DFT results

compound  symmetry  case  theory  remark  result
Ta2Se5  C2/c, No. 15  -  r2SCAN meta-GGA  -  crystal density 7.244 g cm⁻³; ⟨dNN⟩ 2.437 Å; unit-cell parameter a 15.77 Å; unit-cell edge length b 6.546 Å; cell length c 6.949 Å; ∠(a, c) of the conventional cell 104.6 °
K2Na4Be2O5  P4_2/mnm, No. 136  magnesium at the sodium position, 4e site, x = 0, y = 0, z = 0.23, in the growth limit that most favours the defect  r²SCAN with HSE06 band edges  further charges may be stable  formation energy E_f of the defect with charge +1 for a Fermi level at the top of the valence band -2.16 eV; formation energy E_f of the defect with charge 0 for a Fermi level at the top of the valence band 1.85 eV
SrCo2Si2  Cmcm, No. 63  -  r2SCAN meta-GGA  -  absolute value of eQV_zz/h at the cobalt nucleus 47.7 MHz; Co NQR frequency ν_NQR (highest line) 9.91 MHz; electric field gradient (EFG) Vzz at silicon nuclei 6.06 ×10²¹ V/m²; EFG asymmetry parameter η at the Si site 0.59
Ba2Sr7  P-3m1, No. 164  -  r2SCAN meta-GGA  -  average volume per atom 58.5 Å3/atom
Y8CSe4S3  R-3m  -  r2SCAN meta-GGA  -  visible transmittance T_vis at a film thickness of 10 nm 67 %; hyperbolic bandwidth 0.00 eV; average interband dielectric loss factor ε″ over the 800–2500 nm band 23
Zr3S4Te2  P-3m1  +1% biaxial strain in the (0001) plane  rVV10  -  lowest zone-centre optic mode frequency (negative when imaginary) 19.09 cm-1
BaSrW2O8  I-4, No. 82  -  r2SCAN meta-GGA  doubtful  electron band mass 1.99 m_0
Hf2Zn3Al  P6_3/mmc, No. 194  -  r2SCAN meta-GGA  -  computed band gap with SOC 0.00 eV
Er2Ge2O7  P41212  Mg on Er's site  r²SCAN with HSE06 band edges  -  number of unpaired electrons outside 4f shells in charge state +1 0.00; number of unpaired electrons outside 4f shells in charge state 0 1; number of unpaired electrons outside 4f shells in charge state -1 0.00
SrLaCrSnO6  Pc  -  r²SCAN+U  -  computed direct gap Eg^dir 2.45 eV; computed band gap with SOC 2.44 eV
BaSr2Te3  P-3m1  holes  r²SCAN+SOC  -  Seebeck coefficient α for a doping density of 1e+18/cm³ at room temperature 467 μV K⁻¹; Seebeck coefficient α for a doping density of 1e+19/cm³ at room temperature 274 μV K⁻¹; Seebeck coefficient α for a doping density of 1e+20/cm³ at room temperature 109 μV K⁻¹
Ba2SrAg2  P4/mbm, No. 127  neutral silver vacancy defect, simulation box of 30 atoms  r2SCAN meta-GGA  -  largest host-atom relaxation distance 0.137 Å
antimonene on PtTe2  -  -  r²SCAN+rVV10  -  Eb 12.79 meV/Å²; d_int 3.753 Å; interlayer dipole step -0.09 eV
Mn4TlAl  Cmmm, No. 65  -  HSE06 hybrid DFT  -  electronic DOS in a window of about ±0.2 eV centered on the Fermi energy 0.522 states/eV per atom
orthorhombic GeS (001) on top of rhombohedral AlF3 (01-12)  -  -  r²SCAN+rVV10  -  interface separation energy 0.22 J/m^2; shortest film–substrate distance 2.66 Å; dipole potential step across the interface -0.85 eV
Ta2NbMo  Fm-3m, No. 225  -  r2SCAN meta-GGA  -  bulk modulus 213 GPa
Ag3In4  P6/mmm, No. 191  -  r2SCAN meta-GGA  -  electric field gradient (EFG) Vzz at silver nuclei -6.05 ×10²¹ V/m²; EFG asymmetry parameter η at the Ag site 0.75
Fm-3m Pb(100) on I-42m Cu2ZnGeSe4(001)  -  -  r²SCAN+rVV10 with HSE06 band edges  this method failed a lab check: a barrier's change between two metals on one substrate  Schottky barrier to the conduction band 0.13 eV; Schottky barrier to the valence band 0.66 eV
SnNbF7  P2_1/m, No. 11  fluorine vacancy defect, Wyckoff position 2e at (0.38, 0.25, 0.42)  r²SCAN+rVV10 with HSE06 band edges  By its imaginary polar vibration the perfect crystal would distort at 0 K, and these numbers are for the undistorted form  number of unpaired electrons in the +1 charge state 0.00; number of unpaired electrons in the 0 charge state 1; number of unpaired electrons in the -1 charge state 0.00
Ti4Mn3Au  P4/mmm, No. 123  -  r²SCAN+SOC  -  spin contribution to the magnetization 0.16 T
WPd4  I4/m, No. 87  -  PBEsol+DMFT  -  long-time d-shell moment in the paramagnet (maximum over sites) 0.019 Bohr magnetons; largest instantaneous d-shell magnetic moment 0.770 Bohr magnetons; quasiparticle mass enhancement 1.028
K3NaMg2Cl8  P-3m1, No. 164  -  r²SCAN+rVV10  -  E_above_hull 86 meV per atom; cohesive energy (E_coh) 3.48 eV per atom; crystal density 1.99 g cm⁻³
ZnAlON  I2_12_12_1, No. 24  (102) slab  r2SCAN meta-GGA  -  γ_surf 1.88 J/m^2
BaZn2Si  Pmmn  -  r²SCAN+SOC  -  electronic DOS in a window of about ±0.2 eV centered on the Fermi energy 0.368 states/eV per atom; total energy with respect to the R3m structure 3.32 meV per atom